Calculated properties

Q: What does r2SCAN+rVV10 give for hexagonal Ti2GaC(0001) grown on tetragonal Ga2AsP(100) [zincblende (110)]?
A: The shortest distance across is 2.41 Å and the interface dipole is 0.30 eV.

Q: What does DFT (PBEsol) give for CoPt6In (P4/mmm) (remark: not the ground state)?
A: The elastic constant C13 is 204.0 GPa, the elastic constant C33 is 312.3 GPa, the elastic constant C44 is 88.12 GPa, the largest spin moment on one atom is 2.070 μB, the magnetocrystalline anisotropy (positive for an easy axis) is 0.029 meV/atom and the magnetocrystalline anisotropy per volume (positive for an easy axis) is 0.314 MJ/m³.